Computed values

BaMgCdAs2 [I-4m2] by r2SCAN+rVV10 => unit cell volume (Z = 2) 257.4 Å³, volume per atom 25.74 Å³
2H-SnS2 [P-3m1] by r2SCAN+rVV10 => unit cell volume 69.17 Å³, number of atoms in the cell 3, volume per atom 23.06 Å³